Computed values

Q: What does hybrid DFT (HSE06) give for ZrScInAl (I4/mmm)?
A: The formation energy is -0.5 eV/atom.

Q: What does r²SCAN+rVV10 give for CoPtS4 (C2/m)?
A: The mean Bader basin volume V$_{Bader}$ of Co is 9.2 Å3, the mean Bader basin volume V$_{Bader}$ of Pt is 15.6 Å3 and the mean Bader basin volume V$_{Bader}$ of S is 18.3 Å3.

Q: What does r²SCAN+U+rVV10 give for CsTi$_2$Cl$_7$ (P2/c)?
A: The electron mass 8° off the ab-plane normal is 4.7 m_e, the electron mass 8° off the a-axis is 25 m_e and the electron mass parallel to the b-axis is 32 m_e.

Q: What does Eliashberg theory (on r²SCAN's linear response, with PBEsol's spin-orbit correction) give for PbLaO (P4/nmm)?
A: The Sommerfeld coefficient γ (r2SCAN, SOC-corrected where applicable) is 2.53 mJ/(mol K²), the anisotropic Eliashberg T$_c$ (r2SCAN, with any spin-orbit correction) is 1.6 K, the electron-phonon coupling constant λ is 0.63, the superconducting T$_c$ within the isotropic approximation to Eliashberg theory is 1.0 K, the intrinsic London penetration depth from r²SCAN, with any correction for spin-orbit coupling is 62 nm and the intrinsic coherence length ξ$_0$ (r²SCAN, SOC-corrected where applicable) is 696 nm.

Q: What does DFT (r2SCAN) give for ScHfRuZn (P4mm)?
A: The unscreened plasma frequency is 4.00 eV, the rms band velocity at the Fermi level is 4.98 ×10⁵ m/s, the ρλ is 16.7 ×10⁻¹⁶ Ω m², the smallest intraband plasma frequency is 3.73 eV, the highest plasma frequency ω$_p$ in any direction is 4.48 eV and the ρλ product along the best axis is 14.4 ×10⁻¹⁶ Ω m².

Task: estimate the DFT (PBEsol) result for the PdSn(10$\bar{1}$0) surface (P6$_3$/mmc) (slab thickness = 10.6 Å).
Answer: calculated energy gap 0.0 eV
As measured, bulk PdSn (B31, Pnma) has a band gap of 0 eV (a metal, no gap).

Q: What does DFT (r2SCAN) give for CsBi$_2$F$_7$ (Cmmm)?
A: The minimum optical phonon frequency ω$_{min}$ at the Γ point (imaginary modes negative) is -71.87 cm⁻¹.

Q: What does r²SCAN+rVV10 give for CuGaGe$_2$P$_4$ (P$\bar{4}$2c) (ISPIN = 1)?
A: The ρ is 4.35 g/cc and the cohesive energy (E$_{coh}$) is 3.92 eV/atom.

Q: What does DFT (r2SCAN) give for the (001) surface of Sr2CaSn2N2 (P21/m) (remark: perhaps lowered by a distortion)?
A: The surface energy γ is 0.6 J/m2.

Task: estimate the DFT (r2SCAN) result for Mn$_4$Ta$_2$O$_9$ (P$\bar{3}$c1).
Answer: mean atomic volume 12 Å3/atom

Q: What does DFT (r2SCAN) give for MoNiB2 (Pnma)?
A: The elastic shear modulus is 161 GPa, the tensile modulus is 405 GPa, the negative ratio of transverse to axial strain is 0.26, the ρ is 7.93 g/cc, the modulus of hydrostatic compression is 269 GPa and the Ranganathan–Ostoja-Starzewski anisotropy index is 0.43.

Task: estimate the r²SCANh result for NaTlS$_2$ (R$\bar{3}$m) (remark: without LO-TO splitting).
Answer: highest Γ-point phonon frequency 270 cm⁻¹

Task: estimate the DFT (r2SCAN) result for La6Pt2AuN (P21/c).
Answer: worst-axis resistivity scaling figure of merit ρ$_0$ × λ 38.9 ×10⁻¹⁶ Ω m² and transport spin polarization 3 %

Q: What does r²SCAN shifted to the HSE06 gap give for HgZnGeS$_4$ (I$\bar{4}$)?
A: The calculated absorption threshold measured from the band-gap energy is 0.06 eV, the direct absorption edge (α = 10 μm⁻¹) is 3.24 eV, the absorption coefficient at 589 nm from direct transitions is 0.00 per μm and the photovoltaic efficiency limit of a 0.5 μm film from direct optical transitions is 12.5 %.

Q: What does DFT (r2SCAN) give for Sr$_2$Pt$_4$AgIn$_3$ (P$\bar{4}$m2)?
A: The N_4d(E$_F$) of Sr in states/(eV·Sr atom) is 0.36, the N_5d(E$_F$) of Pt in states/(eV·Pt atom) is 0.22, the N_4d(E$_F$) of Ag in states/(eV·Ag atom) is 0.057, the N_5s(E$_F$) of In in states/(eV·In atom) is 0.091 and the N_5p(E$_F$) of In in states/(eV·In atom) is 0.47.

Task: estimate the r²SCAN+rVV10 result for the (10-1) surface of patronite VS4 (C2/c) (ending in S (out of 3 S) over 2 S (out of 3 S) and S).
Answer: change in distance of the outermost S atoms from the slab midplane on relaxation 0.01 Å

Q: What does hybrid DFT (HSE06) give for Ba$_4$N$_4$ClF (C2) (remark: doubtful: it includes the strain energy of another functional's geometry)?
A: The formation energy is -1.4 eV/atom.

Task: estimate the DFT (r2SCAN) result for the Pd$_2$AsTe(11$\bar{2}$0) surface (P$\bar{6}$m2) (slab thickness = 6.0 Å).
Answer: average nearest-neighbor distance 2.548 Å, film thickness measured between the outermost atomic centers 4.249 Å and closest atom–atom distance 2.471 Å

Q: What does DFT (r2SCAN) give for ScNiAl$_5$ (P4/mmm)?
A: The unscreened free-carrier plasma energy ħω_p is 5.06 eV, the minimum principal-axis bare plasma energy ħω_p,min is 3.55 eV, the lowest plasmon excitation energy is 16.03 eV, the opaque-surface solar absorptance α$_{sol}$ is 44 %, the daylight transmission at 10 nm thickness is 16 % and the energy width ΔE of the hyperbolic window is 0.00 eV.

Q: What does DFT (r2SCAN) give for the Al$_2$AsSb(010) surface (R$\bar{3}$m) (slab thickness = 3.8 Å)?
A: The surface energy γ is 0.4 J/m2.

Q: What does DFT (r2SCAN) give for Mg$_3$Si$_6$As$_8$ (P4$_3$32)?
A: The bulk modulus B$_0$ is 50 GPa.

Q: What does r²SCAN+rVV10 give for KEuGeSe4 (P21/m)?
A: The N_5d(E$_F$) of Eu in states/(eV·Eu atom) is 0.052, the N_4f(E$_F$) of Eu in states/(eV·Eu atom) is 3.09, the N_4s(E$_F$) of Ge in states/(eV·Ge atom) is 0.007, the N_4p(E$_F$) of Ge in states/(eV·Ge atom) is 0.018 and the N_4p(E$_F$) of Se in states/(eV·Se atom) is 0.21.

Q: What does DFT (r2SCAN) give for BaCaSn (P$\bar{6}$2m)?
A: The DOS(E$_F$) (with SOC) is 0.014 per eV per atom.

Q: What does DFT (r2SCAN) give for LaPt3Sb (I4mm)?
A: The single-crystal elastic constant C11 is 167 GPa, the single-crystal elastic constant C12 is 105 GPa, the single-crystal elastic constant C13 is 120 GPa, the single-crystal elastic constant C33 is 207 GPa, the single-crystal elastic constant C44 is 44.6 GPa and the single-crystal elastic constant C66 is 39.4 GPa.